DFT results

Pt5NiZn4 (P4/mmm) by GGA-PBEsol (remark: another spin order may be lower) -> magnetic moment 0.74 μB/formula unit
ThCoGeN (P4/nmm) by r2SCAN meta-GGA -> magnetic moment 0.00 μB per formula unit
BaSb2O(BO3)2 (Cmcm) by r2SCAN meta-GGA -> total spin moment per formula unit 0.00 μB
CaMgO2 (Pmmn) by r2SCAN+rVV10 -> net magnetic moment 0.00 μB/formula unit
PbCd2I3Cl3 (R3) by r2SCAN+rVV10 -> net moment 0.00 μB per formula unit
NiTiVS4 (Imma) by r2SCAN meta-GGA -> magnetic moment 1.00 μB/formula unit
C₂TiZr (R3̄m, no. 166) by r2SCAN meta-GGA -> net magnetic moment per formula unit 0.00 μB
Br₄C₃GeLi₂ (P3m1, no. 156) by r2SCAN+rVV10 -> magnetic moment 0.00 μB/formula unit
Mg₂O₅Zn₃ (Pna2₁, no. 33) by HSE06 hybrid DFT -> magnetic moment per formula unit 0.00 μB
AlF₃ (aluminum fluoride) (I4₁32, no. 214) by r2SCAN+rVV10 -> magnetic moment 0.00 μB/formula unit
TiCl3 (P-1) by rev-vdW-DF2 (remark: the magnetic order is undecided) -> total spin moment 0.00 μB per formula unit
Li₃SbTe₄ (I4̄2m, no. 121) by r2SCAN+rVV10 -> magnetic moment 0.00 μB/formula unit
cubic SrVO3 (Pm-3m) by GGA-PBE (remark: doubtful) -> total magnetic moment 0.36 μB/formula unit
In₄Mn (Im3̄m, no. 229) by r2SCAN meta-GGA -> magnetic moment 0.00 μB/formula unit
Fe₅Rh (C2/m, no. 12) by r2SCAN meta-GGA -> magnetic moment per formula unit 14.8 μB
Hf₃RhTa (I4mm, no. 107) by r2SCAN meta-GGA -> total spin moment 0.00 μB/formula unit
Fe₃GaNi₄ (I4/mmm, no. 139) by r2SCAN meta-GGA -> total spin moment 11.18 μB per formula unit
zinc-blende SiSn by HSE06 hybrid DFT -> magnetic moment 0.00 μB/formula unit
Co₂La₆Sn (C2/m, no. 12) by r2SCAN meta-GGA -> magnetic moment 0.00 μB/formula unit
Bi₂NiO₆ (P4₂/mnm, no. 136) by r2SCANh (remark: the magnetic order is undecided) -> total magnetic moment 0.00 μB per formula unit
AlGe₂Mn₂ (P4/mmm, no. 123) by r2SCAN meta-GGA -> total magnetic moment 0.00 μB per formula unit
CrGaO₆V (P4₂nm, no. 102) by r2SCAN+U -> magnetic moment 2.00 μB/formula unit
IrLa (Cmcm, no. 63) by r2SCAN+rVV10 -> magnetic moment per formula unit 0.00 μB
EuK₂Pt₂ (P3̄m1, no. 164) by GGA-PBE -> total spin moment 0.00 μB per formula unit